First-principles data

[r²SCAN] NaK3F6 (C2/c, no. 15): unit-cell volume = 744.4 Å³, number of formula units Z = 4
[GGA-PBE] rutile OsO2: unit cell volume (Z = 2) = 65.16 Å³
[r²SCAN+rVV10] TaHfSe4 (P2_1/m, no. 11): volume of the unit cell = 281.8 Å³, number of atoms in the cell = 12, volume per atom = 23.48 Å³
[HSE] chalcopyrite GaAgSe2: unit cell volume (16 atoms) = 402.6 Å³
[r²SCAN+rVV10] MoTa4S8 (P-3m1, no. 164): cell volume (13 atoms) = 233.6 Å³, volume per atom = 17.97 Å³
[MACE-MPA-0 (machine-learned potential)] YRu2GeP (I4mm): conventional cell volume = 168.1 Å³, number of atoms in the cell = 10
[r²SCAN] ZnPd3Ni (C2/m, no. 12): volume of the conventional unit cell = 275.8 Å³, number of formula units Z = 4
[SOGGA] CdMg3S3Se (R3m): cell volume V (hexagonal axes) = 571.0 Å³, number of atoms in the cell = 24
[PET-MAD-S 1.6 (machine-learned potential)] Lu3Se2S (Immm, no. 71): unit cell volume (12 atoms) = 255.1 Å³
[r²SCAN] beta-SiB3: unit cell volume = 651.5 Å³, number of atoms in the cell = 64, volume per atom = 10.18 Å³
[PET-OMat-S (machine-learned potential)] Co3VSe4 (P-43m, no. 215): volume of the conventional unit cell = 158.6 Å³, number of atoms in the cell = 8
[GGA-PBE] NbScSi2 (Amm2, no. 38): cell volume (8 atoms) = 134.9 Å³, volume per atom = 16.87 Å³
[MACE-MPA-0 (machine-learned potential)] Bi4La2O8BrCl (I4/mmm, no. 139): unit cell volume = 601.2 Å³, number of atoms in the cell = 32, volume per atom = 18.79 Å³
[r²SCAN+rVV10] Rb3Ag4Br9 (R-3m): conventional cell volume (hexagonal axes, Z = 3) = 1463 Å³
[HSE] MgHg2Zn2O5 (R3m): unit cell volume (hexagonal axes) = 415.3 Å³, number of formula units Z = 3, volume per atom = 13.84 Å³
[r²SCAN] ZnGaInO4 (R3m, no. 160): conventional cell volume (hexagonal axes) = 246.2 Å³, number of formula units Z = 3
[BLYP] hcp Mg (P6_3/mmc, no. 194): unit cell volume (2 atoms) = 46.33 Å³
[r²SCAN] In3Ag2La (C2/m, no. 12): cell volume (24 atoms) = 583.2 Å³
[r²SCAN] Ti5C4N (Cmcm): conventional cell volume = 399.6 Å³, number of atoms in the cell = 40, volume per atom = 9.990 Å³
[CHGNet 0.3.0 (machine-learned potential)] Ti2RuFeO6 (R3): unit-cell volume (hexagonal axes) = 322.9 Å³, number of atoms in the cell = 30
[PBE+D3(BJ)] CuAsCl4 (C2/m, no. 12): unit cell volume = 274.5 Å³, number of atoms in the cell = 12
[PET-MAD-S 1.6 (machine-learned potential)] AuPtRhLu (Pmmm, no. 47): unit-cell volume = 67.24 Å³, number of formula units Z = 1, volume per atom = 16.81 Å³
[r²SCAN] In2Ag4MgCa (R-3m, no. 166): unit cell volume (hexagonal axes) = 486.0 Å³, number of formula units Z = 3
[r²SCAN] GaCo4Ca2P3 (P4mm, no. 99): unit cell volume (Z = 1) = 145.8 Å³, volume per atom = 14.58 Å³